First-principles data

* Y2(SO4)3 (space group Pbcn): r²SCAN formation energy -2.32 eV/atom [experimental value: Y2(SO4)3 (phase not stated): formation enthalpy = -2.409 eV/atom (298 K)]
* LuNi2O4 (space group Fd-3m): r²SCAN formation energy -1.96 eV/atom
* PtAgCu2 (space group Pmm2): SevenNet-0 (machine-learned potential) formation energy 0.02 eV/atom
* Pt3In2As (space group Cmcm): r²SCAN formation energy -0.56 eV/atom
* Ba15Zr4Ti12SnO48 (space group Cm), no spin: HSE06 formation energy -3.21 eV/atom
* La2MgO2Se2 (space group P-4m2): r²SCAN formation energy -2.85 eV/atom
* TaAu (space group Pmmn): r²SCAN formation energy -0.11 eV/atom
* Sr2PtBiN (space group P4/mmm): r2SCAN+rVV10 formation energy -0.86 eV/atom